First-principles data

Calculations on trigonal LaCoTeO₆ (space group P312) (calculated at 600 K) with r²SCAN+U yield a 50% quantile of the κL-weighted phonon frequency distribution of 78 1/cm and a 90% quantile of the κL-weighted phonon frequency distribution of 285 1/cm. Calculations on rhombohedral La₂NiCoO₆ (space group R-3) (calculated at 300 K) with r²SCAN+U yield a 50% quantile of the κL-weighted phonon frequency distribution of 80 1/cm and a 90% quantile of the κL-weighted phonon frequency distribution of 369 1/cm. With r²SCAN+U, we obtain for tetragonal FeAuO₄ (space group I4₁md) (calculated at 300 K) a 50% quantile of the κL-weighted phonon frequency distribution of 76 1/cm and a 90% quantile of the κL-weighted phonon frequency distribution of 155 1/cm. Calculations on Sr2Ga2S5 (space group Pbca) (at 300 K) with r²SCAN yield a 50% quantile of the κL-weighted phonon frequency distribution of 34 1/cm and a 90% quantile of the κL-weighted phonon frequency distribution of 70 1/cm. Calculations on orthorhombic SrSF (space group Cmce) (calculated at 300 K) with r²SCAN yield a 50% quantile of the κL-weighted phonon frequency distribution of 55 1/cm and a 90% quantile of the κL-weighted phonon frequency distribution of 156 1/cm. With r²SCAN+rVV10, we obtain for MnP2S6 (space group C2) (at 300 K) a 50% quantile of the κL-weighted phonon frequency distribution of 56 1/cm and a 90% quantile of the κL-weighted phonon frequency distribution of 121 1/cm. With r²SCAN+rVV10, we obtain for monoclinic La₂YScSe₆ (space group P2₁/c) (calculated at 600 K) a 50% quantile of the κL-weighted phonon frequency distribution of 41 1/cm and a 90% quantile of the κL-weighted phonon frequency distribution of 163 1/cm. Calculations on rhombohedral CaZrO₃ (space group R3c) (calculated at 600 K) with r²SCAN yield a 50% quantile of the κL-weighted phonon frequency distribution of 75 1/cm and a 90% quantile of the κL-weighted phonon frequency distribution of 245 1/cm. Calculations on orthorhombic Cs₂ThF₆ (space group Immm) (calculated at 300 K) with r²SCAN yield a 50% quantile of the κL-weighted phonon frequency distribution of 33 1/cm and a 90% quantile of the κL-weighted phonon frequency distribution of 229 1/cm. Calculations on trigonal YAg₂InO₄ (space group P-3m1) (calculated at 300 K) with r²SCAN yield a 50% quantile of the κL-weighted phonon frequency distribution of 74 1/cm and a 90% quantile of the κL-weighted phonon frequency distribution of 189 1/cm. With r²SCAN, we obtain for monoclinic Mg₃Hf₂ZrN₆ (space group C2/m) (calculated at 300 K) a 50% quantile of the κL-weighted phonon frequency distribution of 73 1/cm and a 90% quantile of the κL-weighted phonon frequency distribution of 260 1/cm. With r²SCAN+rVV10, we obtain for CaYBiSe4 (space group P2/m) (at 300 K) a 50% quantile of the κL-weighted phonon frequency distribution of 44 1/cm and a 90% quantile of the κL-weighted phonon frequency distribution of 144 1/cm. With r²SCAN, we obtain for monoclinic Au₃P₁₁ (space group Cm) (calculated at 300 K) a 50% quantile of the κL-weighted phonon frequency distribution of 138 1/cm and a 90% quantile of the κL-weighted phonon frequency distribution of 252 1/cm. With r²SCAN+rVV10, we obtain for köttigite (Zn₃(AsO₄)₂·8H₂O) (calculated at 300 K) a 50% quantile of the κL-weighted phonon frequency distribution of 65 1/cm and a 90% quantile of the κL-weighted phonon frequency distribution of 125 1/cm. Calculations on SrAg2SnSe2S2 (space group C2) (at 300 K) with r²SCAN+rVV10 yield a 50% quantile of the κL-weighted phonon frequency distribution of 27 1/cm and a 90% quantile of the κL-weighted phonon frequency distribution of 105 1/cm. Calculations on orthorhombic MgO (space group Ibam) (calculated at 300 K) with r²SCAN yield a 50% quantile of the κL-weighted phonon frequency distribution of 119 1/cm and a 90% quantile of the κL-weighted phonon frequency distribution of 280 1/cm. Calculations on orthorhombic Ca₂MgBiSb (space group Cmc2₁) (calculated at 300 K) with r²SCAN+rVV10 yield a 50% quantile of the κL-weighted phonon frequency distribution of 31 1/cm and a 90% quantile of the κL-weighted phonon frequency distribution of 110 1/cm. Calculations on cubic MnCu₇ (space group Fm-3m) (calculated at 600 K) with r²SCAN yield a 50% quantile of the κL-weighted phonon frequency distribution of 99 1/cm and a 90% quantile of the κL-weighted phonon frequency distribution of 178 1/cm. Calculations on monoclinic SrMnP₂O₇ (space group P2₁/c) (calculated at 300 K) with r²SCAN+U yield a 50% quantile of the κL-weighted phonon frequency distribution of 52 1/cm and a 90% quantile of the κL-weighted phonon frequency distribution of 135 1/cm. With r²SCAN+U, we obtain for rhombohedral CoGe(BO₃)₂ (space group R-3) (calculated at 600 K) a 50% quantile of the κL-weighted phonon frequency distribution of 117 1/cm and a 90% quantile of the κL-weighted phonon frequency distribution of 281 1/cm. Calculations on triclinic Ba₂(C₃O₃N₃)(OCN) (space group P-1) (calculated at 300 K) with r²SCAN yield a 50% quantile of the κL-weighted phonon frequency distribution of 39 1/cm. With r²SCAN+U, we obtain for TlMnF4 (space group C2/c) (at 300 K) a 50% quantile of the κL-weighted phonon frequency distribution of 59 1/cm and a 90% quantile of the κL-weighted phonon frequency distribution of 523 1/cm. Calculations on orthorhombic Cu₂GeSe₃ (calculated at 300 K) with r²SCAN yield a 50% quantile of the κL-weighted phonon frequency distribution of 32 1/cm and a 90% quantile of the κL-weighted phonon frequency distribution of 79 1/cm. With r²SCAN+rVV10, we obtain for orthorhombic Ba₂YInSe₅ (space group Cmc2₁) (calculated at 300 K) a 50% quantile of the κL-weighted phonon frequency distribution of 36 1/cm and a 90% quantile of the κL-weighted phonon frequency distribution of 92 1/cm. With r²SCAN+U, we obtain for orthorhombic ZnScCrO₄ (space group Imma) (calculated at 300 K) a 50% quantile of the κL-weighted phonon frequency distribution of 70 1/cm and a 90% quantile of the κL-weighted phonon frequency distribution of 209 1/cm. Calculations on orthorhombic LiMnPO₄ (space group Cmcm) (calculated at 600 K) with r²SCAN+U yield a 50% quantile of the κL-weighted phonon frequency distribution of 91 1/cm and a 90% quantile of the κL-weighted phonon frequency distribution of 275 1/cm. With r²SCAN, we obtain for orthorhombic GeRuS (space group Pmn2₁) (calculated at 600 K) a 50% quantile of the κL-weighted phonon frequency distribution of 77 1/cm and a 90% quantile of the κL-weighted phonon frequency distribution of 124 1/cm. Calculations on tetragonal Sr₂Ca₂SbAsO (space group I4mm) (calculated at 600 K) with r²SCAN+rVV10 yield a 50% quantile of the κL-weighted phonon frequency distribution of 52 1/cm and a 90% quantile of the κL-weighted phonon frequency distribution of 222 1/cm. Calculations on tetragonal Al₂SnTe (space group I-42d) (calculated at 600 K) with r²SCAN+rVV10 yield a 50% quantile of the κL-weighted phonon frequency distribution of 37 1/cm and a 90% quantile of the κL-weighted phonon frequency distribution of 82 1/cm. With r²SCAN, we obtain for Bi2W2O9 (space group Pbcn) (at 600 K) a 50% quantile of the κL-weighted phonon frequency distribution of 98 1/cm and a 90% quantile of the κL-weighted phonon frequency distribution of 732 1/cm. Calculations on LiSr3Be3(BO3)3F4 (space group R3m) (at 300 K) with r²SCAN yield a 50% quantile of the κL-weighted phonon frequency distribution of 63 1/cm and a 90% quantile of the κL-weighted phonon frequency distribution of 336 1/cm. Calculations on monoclinic Cu2SiS3 (space group Cc) (at 300 K) with r²SCAN yield a 50% quantile of the κL-weighted phonon frequency distribution of 38 1/cm and a 90% quantile of the κL-weighted phonon frequency distribution of 64 1/cm.